Computed values

compound  symmetry  method  result
BaAuIn₃  I4mm, No. 107  DFT (r2SCAN)  cell volume (10 atoms) 279.0 Å³
CaSnF₆  R-3, No. 148  DFT (r2SCAN)  volume of the conventional unit cell (hexagonal axes, 24 atoms) 409.7 Å³
ScCo₃B₂  P6/mmm, No. 191  DFT (r2SCAN)  cell volume (Z = 1) 60.48 Å³; volume per atom 10.08 Å³
ZrWIr₆  P-6m2, No. 187  HISS+SOC  unit cell volume (8 atoms) 116.8 Å³; volume per atom 14.60 Å³